Computed values

Formula; Symmetry; System; Functional; Remark; Result
Ba2Pt3O8; R-3m; -; r²SCAN; without LO-TO splitting; top optical phonon 613 cm-1
BaMg5Si3; Cmcm; -; HSE06 + SOC; -; "undoped conductivity over relaxation time (c, 300 K) 0.39 ×10¹⁸ per Ω m s; undoped conductivity over relaxation time (c, 600 K) 1.9 ×10¹⁸ per Ω m s; undoped conductivity over relaxation time (c, 900 K) 4.2 ×10¹⁸ per Ω m s"
Ti3Zn2O; P4132; Ga(Zn), 1 in every 8 substituted; r2SCAN+rVV10; -; density of states within about 0.4 eV of the Fermi level 0.777 states/eV per atom
TaRuRhPd; Pmmm; -; r²SCAN; -; "reflectance (450 nm) 61 %; reflectance (550 nm) 64 %; reflectance (633 nm) 63 %; reflectance (650 nm) 62 %"